- 3R-NbS2: r2SCAN+rVV10 sliding barrier ΔE_slide 1.55 meV/Å^2
- YSbSe3 in R3m: r2SCAN+rVV10 sliding barrier ΔE_slide 2.51 meV/Å^2, sliding energy barrier (higher value if there are two interlayer gaps) 2.51 meV/Å^2
- GaYI in P-3m1: r2SCAN+rVV10 sliding barrier ΔE_slide 1.17 meV/Å^2, sliding energy barrier (higher value if there are two interlayer gaps) 1.17 meV/Å^2
- Nb3FeSe10 in Pm: r2SCAN+rVV10 sliding barrier ΔE_slide 3.19 meV/Å^2, sliding energy barrier (higher value if there are two interlayer gaps) 3.19 meV/Å^2
- Ge2As2S5 in P-3m1: r2SCAN+rVV10 sliding barrier ΔE_slide 1.74 meV/Å^2
- AuCu2Te3 in Cmcm: r2SCAN+D4 sliding barrier ΔE_slide 3.30 meV/Å^2, sliding energy barrier (higher value if there are two interlayer gaps) 3.30 meV/Å^2
- Zr2PSe2 in R-3m: r2SCAN+D4 sliding barrier ΔE_slide 1.99 meV/Å^2, sliding energy barrier (higher value if there are two interlayer gaps) 1.99 meV/Å^2
- Li4F3 in R-3m: r2SCAN+D4 sliding barrier ΔE_slide 0.92 meV/Å^2, sliding energy barrier (higher value if there are two interlayer gaps) 0.92 meV/Å^2